First-principles data

ordered Ag₄Br₀.₅Cl₀.₅ (P4/nmm, No. 129) by r2SCAN, from the optical spectrum => conduction-electron plasma energy 4.34 eV
Rh₅PtNi₄ (P3m1, No. 156), [0001] axis strained uniaxially by -3.6% by PBEsol (remark: doubtful) => mean density of states in a window of roughly ±0.2 eV centred on E_F 1.758 states/eV per atom, DOS spin polarization near E_F -2.14 %, maximum site-projected spin moment 0.757 μB, energy difference ΔE with respect to the unstrained lattice 12.67 meV/atom, uniaxial stress σ (positive in tension) -10.74 GPa